Computed values

formula; functional; first-step mass gain due to Si uptake [%]
pyrochlore Y2Hf2O7; DFT (r2SCAN); 8.7